CaPtGa2 (Cmcm)
functional: DFT-r2SCAN
% change in a per 1% change in cell volume: -0.09
relative change in lattice constant b (%) for a volume expansion of 1%: 0.52
% change in c per 1% change in cell volume: 0.58

Ta3Ge (I-4)
functional: DFT-r2SCAN
% change in a per 1% change in cell volume: 0.35
% change in c per 1% change in cell volume: 0.31